{"formula": "cobalt tungsten nitride (CoWN2)", "sg": "P63mc, #186", "xc": "hybrid DFT (HSE06)", "remark": "not the ground state", "unit cell volume [Å³]": 83.30, "number of atoms in the cell": 8, "volume per atom [Å³]": 10.41}
{"formula": "As2GePb", "sg": "R3m, #160", "xc": "PBE+D3(BJ)", "volume of the unit cell (hexagonal axes, 12 atoms) [Å³]": 360.0}
{"formula": "CdGa4Sb4S", "sg": "R3m", "xc": "DFT (PBEsol)", "unit cell volume (hexagonal axes) [Å³]": 834.7, "number of formula units Z": 3}
{"formula": "As2SeTe2", "sg": "R-3m, #166", "xc": "rev-vdW-DF2", "unit cell volume (hexagonal axes, Z = 3) [Å³]": 398.5}
{"formula": "Hg-Cu compound Hg3Cu", "sg": "I4/mmm, #139", "xc": "PET-MAD-S 1.6 (machine-learned potential)", "volume of the conventional unit cell (Z = 2) [Å³]": 160.4, "volume per atom [Å³]": 20.05}
{"formula": "Pt-Zn-Ag compound PtZnAg2", "sg": "P-6m2, #187", "xc": "SOGGA", "unit cell volume [Å³]": 60.63, "number of atoms in the cell": 4, "volume per atom [Å³]": 15.16}
{"formula": "Ni3FeS4", "sg": "P-43m", "xc": "DFT (r2SCAN)", "unit cell volume [Å³]": 136.4, "number of formula units Z": 1}
{"formula": "titanium cobalt aluminum carbide (Ti3CoAl2C)", "sg": "Fd-3m, #227", "xc": "DFT (r2SCAN)", "volume of the conventional unit cell [Å³]": 1473, "number of atoms in the cell": 112}
{"formula": "Ti-Ta-Mo compound TiTa2Mo", "sg": "Immm, #71", "xc": "DFT (r2SCAN)", "volume of the unit cell (8 atoms) [Å³]": 137.0}
{"formula": "Cu2ZnSnS4 (copper zinc tin sulfide)", "sg": "I-4, #82", "xc": "PET-MAD-S 1.6 (machine-learned potential)", "conventional cell volume (Z = 2) [Å³]": 318.1}
{"formula": "Sc2O3", "sg": "R-3c", "xc": "DFT-LDA", "unit cell volume (hexagonal axes, Z = 6) [Å³]": 335.9}
{"formula": "Mg3HgO4", "sg": "Cm", "xc": "DFT (r2SCAN)", "unit cell volume [Å³]": 210.1, "number of atoms in the cell": 16}
{"formula": "In2B2N3P", "sg": "R3m", "xc": "rev-vdW-DF2", "conventional cell volume (hexagonal axes, Z = 3) [Å³]": 283.0}
{"formula": "Hf-Zn compound Hf3Zn2", "sg": "P4/mmm, #123", "xc": "DFT (PBEsol)", "cell volume V (10 atoms) [Å³]": 182.0}
{"formula": "ZnO", "sg": "F-43m", "xc": "rigid-ion Morse (force field)", "unit cell volume [Å³]": 93.24, "number of formula units Z": 4, "volume per atom [Å³]": 11.66}
{"formula": "Co-Ni-Al compound CoNiAl2", "sg": "Pmma, #51", "xc": "PET-OMat-S (machine-learned potential)", "cell volume (Z = 2) [Å³]": 94.67}
{"formula": "half-Heusler ScAuSn", "sg": "F-43m", "xc": "PET-MAD-S 1.6 (machine-learned potential)", "unit cell volume (12 atoms) [Å³]": 269.9, "volume per atom [Å³]": 22.49}
{"formula": "calcium nickel oxide (CaNi4O8)", "sg": "R-3m, #166", "xc": "PET-OMat-S (machine-learned potential)", "conventional cell volume (hexagonal axes, Z = 3) [Å³]": 472.9, "volume per atom [Å³]": 12.13}
{"formula": "silver telluride (AgTe2)", "sg": "P21/c, #14", "xc": "r2SCAN+rVV10", "conventional cell volume (Z = 4) [Å³]": 331.3, "volume per atom [Å³]": 27.61}
{"formula": "S3Se2Sn3Te", "sg": "P3m1, #156", "xc": "rVV10", "unit-cell volume [Å³]": 236.4, "number of formula units Z": 1}
{"formula": "A-site-ordered spinel Cr4CuGaS8", "xc": "DFT (r2SCAN)", "unit cell volume (56 atoms) [Å³]": 983.4}
{"formula": "GeO6Si2", "sg": "C2, #5", "xc": "MACE-MPA-0 (machine-learned potential)", "unit cell volume (Z = 2) [Å³]": 244.9}
{"formula": "UO3", "sg": "P212121", "xc": "r2SCAN+rVV10", "unit cell volume [Å³]": 211.2, "number of atoms in the cell": 16, "volume per atom [Å³]": 13.20}
{"formula": "Ti-Ni compound Ti5Ni3", "sg": "P4/mmm, #123", "xc": "EAM (force field)", "volume of the conventional unit cell (8 atoms) [Å³]": 120.5}
{"formula": "GeMg4O8Si", "sg": "P3m1, #156", "xc": "DFT (r2SCAN)", "volume of the conventional unit cell (14 atoms) [Å³]": 149.9}
{"formula": "tantalum vanadium carbide (TaVC2)", "sg": "P4/mmm, #123", "xc": "DFT (r2SCAN)", "volume of the unit cell [Å³]": 40.67, "number of formula units Z": 1}
{"formula": "EuRu2Si2", "sg": "I4/mmm", "xc": "DFT (r2SCAN)", "unit cell volume [Å³]": 173.9, "number of atoms in the cell": 10}
{"formula": "B4Be4Na2O11", "sg": "P1, #1", "xc": "MS2", "cell volume (168 atoms) [Å³]": 1601, "volume per atom [Å³]": 9.530}
{"formula": "Al7InN5P3", "sg": "Pm, #6", "xc": "DFT (r2SCAN)", "unit-cell volume [Å³]": 229.0, "number of formula units Z": 1, "volume per atom [Å³]": 14.31}
{"formula": "cadmium aluminum tin antimonide (CdAl2SnSb4)", "sg": "Cm, #8", "xc": "DFT (PBEsol)", "unit cell volume (16 atoms) [Å³]": 506.7, "volume per atom [Å³]": 31.67}
{"formula": "F19O5V6", "sg": "P1, #1", "xc": "r2SCAN+U+rVV10", "volume of the unit cell (Z = 1) [Å³]": 356.4, "volume per atom [Å³]": 11.88}
{"formula": "ordered Zn0.25Cd0.75Te", "sg": "Pm-3m, #221", "xc": "DFT (r2SCAN)", "conventional cell volume (8 atoms) [Å³]": 217.0}